C20H17NO (P-1)
functional: r²SCAN+rVV10
effective electron mass at 19° to the ab-plane normal: 4.7 m₀
effective mass of electrons at an angle of 8° to [11−1]: 6.8 m₀
effective mass of electrons at an angle of 20° to [1−10]: 13 m₀